Calculated properties

DFT (r2SCAN) run on 2H-SiC in P63mc finished: average linear thermal expansion coefficient at 300 K = 2.4 ppm/K, mean CLTE, 300 K to 1000 K = 4.2 ppm/K, full-QHA average linear expansion coefficient α at 300 K = 2.4 ppm/K, Grüneisen parameter γ at 300 K = 0.74, thermal pressure coefficient at 300 K = 1.6 MPa/K, volumetric expansion from zero-point vibrations relative to the static lattice = 0.80 % of volume; vs lab value: SiC (phase not stated): Grüneisen parameter = 0.76 (high-temperature value, thermal expansion); SiC (α, P63mc): linear thermal expansion coefficient = 4.3 10⁻⁶/K (particles)